First-principles data

Formula & Space group & Case & Theory & Remark & Result \\
\hline
Mg$_{5}$Au$_{6}$Al & Immm & - & r2SCAN & - & Au-5d N(E$_{F}$) per eV per Au atom 0.052; Al-3p N(E$_{F}$) per eV per Al atom 0.39 \\
Y$_{3}$In & Immm & - & r2SCAN & - & indium electric field gradient (V$_{zz}$) 1.17 ×10²¹ V/m²; (V$_{xx}$ − V$_{yy}$)/V$_{zz}$ at the In site 0.80; abs(C$_{Q}$) for In 21.9 MHz; highest nuclear quadrupole resonance frequency of indium 3.45 MHz \\
MgNbRuGa & F$\bar{4}$3m & - & r2SCAN & - & E_above_hull 102 meV per atom; E$_{coh}$ 4.63 eV per atom; mass density 7.81 g/cm3 \\
(112)-oriented LiNiSn surface & Pnma & NM calculation & r2SCAN & - & surface energy 0.98 J m⁻² \\
Y4Pt3Cu & Pmm2 & - & r2SCAN & - & Y 4d electron count per atom (filled states) 2.0; E$_{F}$-referenced center of mass of the occupied Y 4d partial DOS -2.51 eV; Pt 5d electron count per atom (filled states) 9.0; E$_{F}$-referenced center of mass of the occupied Pt 5d partial DOS -3.49 eV; Cu 3d electron count per atom (filled states) 9.7; E$_{F}$-referenced center of mass of the occupied Cu 3d partial DOS -3.18 eV \\
Co$_2$Si$_2$Tm & #139 & - & r2SCAN & - & interband imaginary permittivity ε″ at 3 eV 13; interband imaginary permittivity ε″ at 5 eV 7.0 \\
ScHf$_{2}$VC$_{4}$ & P2/m & -3% biaxial strain parallel to (010) & mBEEF & - & calculated energy band gap 0.00 eV \\
ZnInAsTe & R3m & - & r2SCAN+rVV10 and r2SCAN & - & frequency of the most intense IR-active phonon 223 cm^-1; integrated molar absorption coefficient of the strongest IR band 280 km/mol; summed IR intensity ΣI_IR 680 km/mol; frequency of the highest polar LO mode 244 cm^-1 \\
Ru$_{2}$O$_{5}$ & C2/c & - & r2SCAN & - & net magnetization 0.00 Bohr magnetons per atom \\
Tl$_{2}$PbFeBr$_{6}$ & P$\bar{1}$ & - & r2SCAN+U+rVV10 & - & E_above_hull 58 meV per atom; mass density 5.95 g/cm3; formation energy E$_{f}$ calculated with spin–orbit coupling (SOC) -0.846 eV per atom \\
Ga$_{2}$ZrF$_{6}$ & C2/m & - & r2SCAN+rVV10 & - & mean atomic volume 17.1 A^3/atom \\
MgIn2O4 & Imma & - & r2SCAN+rVV10 & without LO-TO splitting & highest phonon wavenumber at q = 0 (without LO–TO splitting) 673 cm^-1 \\
Rb$_{2}$NaGaSb$_{2}$ & Ibam & - & r2SCAN+rVV10 & - & bulk modulus 20 GPa \\
V$_{2}$IrRh & Cmmm & - & PBEsol & - & DOS within ~0.2 eV of E$_{F}$ 0.741 states/eV per atom \\
Zr$_{2}$GaSi & Amm2 & - & r2SCAN & - & unscreened plasma energy of the conduction electrons 3.72 eV; minimum principal-axis bare plasma energy ħω_p,min 2.86 eV; energy of the lowest-lying plasmon 16.85 eV; solar absorptance at zero transmittance 49 %; luminous transmittance of a 10 nm thick film 26 %; width of the photon-energy range with hyperbolic dispersion 0.00 eV \\
NbBS & R-3m & - & r2SCAN+rVV10 & metallic, and in good metals electrons carry most of the heat & Pugh ratio (K/G) 1.58; longitudinal wave velocity 5.35 km s⁻¹; transverse sound velocity 3.13 km s⁻¹; Debye velocity 3.47 km s⁻¹; θ$_{D}$ 428 K; minimum lattice thermal conductivity 1.1 W m⁻¹ K⁻¹ \\